Simulation summary

Cs1 F7 Mo2 [P4/nbm, tetragonal] by DFT-r2SCAN -> calculated least direct gap 2.34 eV